DFT results

Calculations on clinosafflorite (cobalt diarsenide) (at 600 K) with r2SCAN yield an a-axis phonon thermal conductivity κph of 12 W m⁻¹ K⁻¹, a lattice thermal conductivity along [010] of 14 W m⁻¹ K⁻¹ and a lattice thermal conductivity along the c axis of 14 W m⁻¹ K⁻¹.